Computed values

At the RPBE level, enargite-type Cu<sub>3</sub>PS<sub>4</sub> shows a cell volume of 292.5 Å³ and a number of atoms in the cell of 16.
At the r2SCAN level, KNa<sub>2</sub>PS<sub>4</sub> (space group I-42m) shows a volume of the conventional unit cell of 399.3 Å³ and a number of formula units Z of 2.
According to r2SCAN, Be<sub>4</sub>CoNb (space group P6/mmm) has a unit-cell volume (18 atoms) of 179.8 Å³.
At the revPBE+D3(BJ) level, Ga<sub>2</sub>InAlSb<sub>2</sub>As<sub>2</sub> (space group Pm) shows a cell volume V of 214.0 Å³ and a number of atoms in the cell of 8.
At the OFR2 level, RhSb3 (space group Im-3) shows a conventional cell volume of 792.3 Å³, a number of atoms in the cell of 32 and a volume per atom of 24.76 Å³.
According to PBEsol, ZnBeS<sub>2</sub> (space group P-4m2) has a unit cell volume of 66.22 Å³ and a number of formula units Z of 1.
At the optB88-vdW level, Au2SnSb (space group R-3m) shows a unit cell volume (hexagonal axes, Z = 3) of 296.1 Å³ and a volume per atom of 24.68 Å³.
According to r2SCAN, La4GeSi3 (space group Pmm2) has a unit-cell volume of 209.6 Å³ and a number of atoms in the cell of 8.
At the BEEF-vdW level, Ga<sub>2</sub>MoTi<sub>3</sub> (space group P2/m) shows a cell volume of 95.08 Å³, a number of formula units Z of 1 and a volume per atom of 15.85 Å³.
At the PBE level, Ga<sub>4</sub>In<sub>7</sub>AlAs<sub>12</sub> (space group P1) shows a conventional cell volume (Z = 1) of 649.3 Å³.
According to PET-MAD-S 1.6 (machine-learned potential), GeSnSSe (space group R3m) (remark: doubtful: it relaxed to a cell whose proportions differ from the given one's by over 8%) has a volume of the unit cell (hexagonal axes) of 300.3 Å³, a number of atoms in the cell of 12 and a volume per atom of 25.03 Å³.
At the SevenNet-l3i5 (machine-learned potential) level, FeCuP (space group P-62m) shows a volume of the unit cell of 107.0 Å³ and a number of formula units Z of 3.
According to r²SCAN+D3(BJ), 1T'-MoTe<sub>2</sub> has a unit cell volume (Z = 4) of 307.8 Å³.
According to r²SCAN+rVV10, Ti<sub>2</sub>CaSrO<sub>6</sub> (space group Pmn2<sub>1</sub>) has a unit cell volume of 229.6 Å³, a number of formula units Z of 2 and a volume per atom of 11.48 Å³.
According to PBEsol, h-MgO has a unit cell volume (Z = 2) of 44.23 Å³.
At the PET-OMat-S (machine-learned potential) level, InRu<sub>4</sub>Zr<sub>5</sub> (space group P4/mmm) shows a unit cell volume (Z = 1) of 185.4 Å³.